| compound | symmetry | system | theory | remark | result | experimental value |
|---|---|---|---|---|---|---|
| SiC (silicon carbide) | No. 164 | - | r2SCAN meta-GGA | - | calculated minimum direct band gap 3.47 eV | SiC (3C, F-43m): smallest direct gap 6.0 eV (298 K) |
| Ca3AsP2 | No. 189 | - | r2SCAN+rVV10 | - | bulk modulus 56 GPa | - |
| Al5CuTi | No. 123 | - | EAM (force field) | doubtful: it relaxed to a cell whose proportions differ from the given one's by over 8% | G_Hill 18.44 GPa; Hill Young's modulus E_H 51.15 GPa; second-order elastic constant C11 98.14 GPa; second-order elastic constant C12 66.81 GPa; second-order elastic constant C13 66.17 GPa; second-order elastic constant C33 86.25 GPa | - |
| NbCsB2O6 | No. 31 | V_B defect, optimal growth conditions for forming the defect | r2SCAN with HSE06 band edges | - | formation energy in the -3 charge state with the Fermi level at the valence band maximum 12.45 eV | - |
| InAg4La | No. 216 | - | r2SCAN meta-GGA | - | mean atoms-in-molecules (AIM) charge on La 1.51 e; mean atoms-in-molecules (AIM) charge on Ag -0.33 e; mean atoms-in-molecules (AIM) charge on In -0.21 e | - |
| ordered ZnSn0.5Si0.5P2 | No. 82 | - | r2SCAN meta-GGA | - | maximum e_33 over all directions 0.02 C/m2; maximum d_33 over all directions 0.2 pC/N; maximum shear piezoelectric response d_shear 1.0 pC/N; magnitude of the hydrostatic piezoelectric coefficient d_h 0.0 pC/N; maximum longitudinal piezoelectric voltage coefficient 2.3 mV m/N; highest electromechanical coupling constant K² (thickness mode) 0.0 % | - |
| double antiperovskite Na6OSI2 | - | - | r2SCAN shifted to the HSE06 gap | - | E_onset (direct absorption, α = 10/μm) 4.64 eV; direct-transition absorption coefficient α(589 nm) 0.00 per μm; ideal solar cell efficiency η (thickness L = 0.5 μm, direct absorption) 1.3 % | - |
| Ir2Lu3Ge3 | No. 63 | - | r2SCAN meta-GGA | - | ω_p 3.16 eV; rms band velocity at the Fermi level 4.70 ×10⁵ m/s; ρλ 25.0 ×10⁻¹⁶ Ω m²; minimum unscreened plasma frequency 2.46 eV; Drude plasma energy (maximum over directions) 4.11 eV; ρλ product along the best axis 17.0 ×10⁻¹⁶ Ω m² | - |
| CrZr6As2 | No. 189 | under 20 GPa pressure | r2SCAN meta-GGA | - | cell parameter a 7.226 Å; c lattice constant 3.443 Å; calculated density 7.990 g/cm^3; mean distance to the closest neighbouring atom 2.647 Å; shortest center-to-vertex distance in the Cr coordination polyhedron 2.496 Å; distance from chromium to the furthest atom in its first coordination sphere 2.496 Å | - |
| Ni2TiP2 | No. 139 | lattice fixed to that of ScNi2P2 | HSE06 hybrid DFT | - | density of electronic states g(E) within roughly 0.2 eV on either side of the Fermi level 0.255 states/eV per atom | - |
| KSiF6 | No. 166 | - | HSE06 hybrid DFT | - | maximum absolute local magnetic moment on F (atomic-sphere integration) 0.16 Bohr magnetons | - |
| anti-ThCr2Si2-type BiDy2O2 | - | - | r2SCAN meta-GGA | - | interband imaginary permittivity ε″ at 0.5 eV 11; interband imaginary permittivity ε″ at 0.75 eV 2.3; interband imaginary permittivity ε″ at 1 eV 0.89; interband imaginary permittivity ε″ at 1.25 eV 0.41; interband imaginary permittivity ε″ at 1.5 eV 0.22; interband imaginary permittivity ε″ at 2 eV 0.15 | - |
| PtSbS | No. 198 | - | r2SCAN meta-GGA | - | Sb–S nearest-neighbor distance 2.52 Å; Pt–S nearest-neighbor distance 2.58 Å | - |
| PtAgSbO6 | No. 163 | - | r2SCAN meta-GGA | - | per-atom electron population of the occupied Ag(4d) states 9.3; barycentre of the filled part of the Ag 4d band referenced to the Fermi energy -3.24 eV; per-atom electron population of the occupied Pt(5d) states 7.4; barycentre of the filled part of the Pt 5d band referenced to the Fermi energy -4.37 eV; per-atom electron population of the occupied Sb(5s) states 0.7; barycentre of the filled part of the Sb 5s band referenced to the Fermi energy -8.32 eV | - |
| pyrochlore Lu2V2O7 | Fd-3m | - | r2SCAN+U | - | v_l 6.78 km/s; transverse sound velocity 3.63 km/s; average sound speed v_avg 4.05 km/s; T_Debye 541 K; theoretical minimum κ_L 1.6 W m-1 K-1 | - |
| RhBO3 | No. 63 | - | r2SCAN meta-GGA | - | atomic volume 9 Å³/atom | - |
| Sn2Ir (111) surface | No. 225 | slab: large | r2SCAN meta-GGA | - | r2SCAN-calculated hydrogen adsorption energy ΔE_H -0.36 eV; r2SCAN-calculated adsorption energy E_ads for CO -1.54 eV; E_ads(H) − E_ads(CO) (r²SCAN) 1.18 eV | - |
| GaCoMn | No. 107 | - | r2SCAN meta-GGA | metallic, and in good metals electrons carry most of the heat | bulk-to-shear modulus ratio 2.19; v_l 5.63 km/s; transverse sound velocity 3.00 km/s; average sound speed v_avg 3.35 km/s; T_Debye 427 K; theoretical minimum κ_L 1.2 W m-1 K-1 | - |
| Mo2Re2TaTi | No. 44 | under 10 GPa pressure | r2SCAN meta-GGA | - | cell parameter a 5.094 Å; cell parameter along the b axis 5.184 Å; c lattice constant 7.256 Å; calculated density 13.75 g/cm^3; mean distance to the closest neighbouring atom 2.702 Å; shortest center-to-vertex distance in the Mo coordination polyhedron 2.547 Å | - |
| MgCsH3 | No. 166 | V_Cs defect, Wyckoff site 3a, x = 0, y = 0, z = 0 | r2SCAN with HSE06 band edges | further charges may be stable | trap level E_t − E_v (-1/0) 1.09 eV; trap depth E_c − E_t (-1/0) 2.58 eV | - |
| K2CaSnSe4 | I-42m | - | r2SCAN+rVV10 | - | EFG tensor eigenvalue V_zz for K -1.66 ×10²¹ V/m²; η of the EFG at K 0.64; magnitude of e²qQ/h at the K site 2.41 MHz; highest pure quadrupole resonance frequency of potassium 1.29 MHz; EFG tensor eigenvalue V_zz for Ca -2.70 ×10²¹ V/m²; η of the EFG at Ca 0.00 | - |
| InCo4BaO7 | No. 1 | - | r2SCAN+U shifted to the HSE06 gap | - | RI at 589 nm (vibration direction 41° from a) 2.02; principal refractive index at 589 nm (49° from b) 2.21; principal index of refraction at λ = 589 nm with vibration direction 36° from c 2.30 | - |
| C4H5N3O2 | No. 1 | under 8 GPa pressure | BLYP+D3 | - | hole effective mass (harmonic mean over directions) 1.468 m₀ | - |
| NiPb15S48 (010) surface | No. 1 | spin-paired calculation | r2SCAN+rVV10 | - | E_surf 0.2 J m-2 | - |
| Pd2CaF11 (100) surface | No. 140 | top layer a half-occupied layer of CaF, then 2 F | r2SCAN meta-GGA | The work function lies outside the usual range, so it may be wrong | work function 9.3 eV | - |
| ordered Ta0.125Nb0.875 | No. 71 | - | PET-MAD-S 1.6 (machine-learned potential) | - | G_Hill 13.80 GPa; Hill Young's modulus E_H 39.73 GPa; VRH Poisson's ratio 0.439; longitudinal sound velocity v_l (polycrystalline) 3.674 km/s; transverse sound velocity v_t of the polycrystalline aggregate 1.208 km/s; elastic-constant Debye temperature T_D 155.4 K | - |
| AgPd8Fe2 | No. 12 | - | r2SCAN meta-GGA | - | per-atom electron population of the occupied Fe(3d) states 6.3; barycentre of the filled part of the Fe 3d band referenced to the Fermi energy -4.03 eV; per-atom electron population of the occupied Pd(4d) states 9.4; barycentre of the filled part of the Pd 4d band referenced to the Fermi energy -2.74 eV; per-atom electron population of the occupied Ag(4d) states 9.8; barycentre of the filled part of the Ag 4d band referenced to the Fermi energy -4.40 eV | - |
| ordered BeGeAs1.5P0.5 (20-1) surface | No. 5 | - | r2SCAN+rVV10 | - | E_surf 1.2 J m-2 | - |
| Mg2Si2As3P | C2 | Si on Mg's site | HSE06 hybrid DFT | - | trap level E_t − E_v (+1/+2) 1.16 eV; trap depth E_c − E_t (+1/+2) 0.68 eV; trap level E_t − E_v (0/+1) 1.37 eV; trap depth E_c − E_t (0/+1) 0.47 eV | - |
| InZr3F15 | R-3c | at 300 K | r2SCAN meta-GGA | - | κ_ph ∥ a 2.3 W m-1 K-1; lattice thermal conductivity along [010] 2.3 W m-1 K-1; lattice thermal conductivity κ_l in the c direction 3.2 W m-1 K-1 | - |
| cubic KMgF3(100) on a hexagonal K3P(0001) substrate | - | - | r2SCAN+rVV10 | - | work of separation 0.528 J m-2; shortest interatomic distance across the interface 2.54 Å; interface dipole 0.321 eV | - |
| Mn3ZnO7 | No. 148 | - | r2SCAN+U+rVV10 | - | C15 2.8 GPa | - |